First-principles data

When La2YAlN in P4/mmm is calculated with r²SCAN+rVV10, the distance between the nearest yttrium and nitrogen atoms is 2.40 Å, the distance between the nearest lanthanum and nitrogen atoms is 2.54 Å and the distance between the nearest lanthanum and aluminum atoms is 3.49 Å.
We ran r²SCAN+rVV10 on Na₂CeHfSe₄ in P2/m, #10 and found that its distance between the nearest hafnium and selenium atoms is 2.72 Å, its distance between the nearest sodium and selenium atoms is 2.88 Å and its distance between the nearest cerium and selenium atoms is 2.94 Å.
We ran DFT-r2SCAN on Gd₃Mg₃HgGa₂ in P6̄2m, #189 and found that its distance between the nearest magnesium and gallium atoms is 2.83 Å, its distance between the nearest magnesium and mercury atoms is 2.89 Å and its distance between the nearest gadolinium and gallium atoms is 3.14 Å.
When Bi₃TaO₇ in P1̄, #2 is calculated with DFT-r2SCAN, the distance between the nearest tantalum and oxygen atoms is 1.96 Å and the distance between the nearest bismuth and oxygen atoms is 2.14 Å.
When AuP₂ in Cmmm, #65 is calculated with DFT-r2SCAN, the shortest P–P distance is 2.19 Å and the distance between the nearest gold and phosphorus atoms is 2.47 Å.
When Pt2MnIn in I4/mmm is calculated with DFT-r2SCAN, the distance between the nearest platinum and indium atoms is 2.80 Å and the distance between the nearest platinum and manganese atoms is 2.80 Å.
We ran r²SCAN+U on trivanadium pentoxide in P1̄, #2 and found that its distance between the nearest vanadium and oxygen atoms is 1.74 Å.
We ran DFT-r2SCAN on Sc₃Au₄Zn in P4/mmm, #123 and found that its distance between the nearest gold and zinc atoms is 2.80 Å and its distance between the nearest scandium and gold atoms is 2.87 Å.
We ran DFT-r2SCAN on Ca₄Pd₃ in R3̄m, #166 and found that its distance between the nearest calcium and palladium atoms is 2.99 Å.
When Cs₃CuHf₂Te₁₀ in P1̄, #2 is calculated with r²SCAN+rVV10, the distance between the nearest copper and tellurium atoms is 2.55 Å, the shortest Te–Te distance is 2.80 Å, the distance between the nearest copper and hafnium atoms is 2.84 Å, the distance between the nearest hafnium and tellurium atoms is 2.84 Å, the distance between the nearest cesium and copper atoms is 3.71 Å and the distance between the nearest cesium and tellurium atoms is 3.71 Å.
We ran DFT-r2SCAN on VRu2Ir in Ama2 and found that its distance between the nearest vanadium and ruthenium atoms is 2.62 Å and its distance between the nearest vanadium and iridium atoms is 2.64 Å.
We ran DFT-r2SCAN on SrMg₃ in Fm3̄m, #225 and found that its shortest Mg–Mg distance is 3.33 Å and its distance between the nearest strontium and magnesium atoms is 3.33 Å.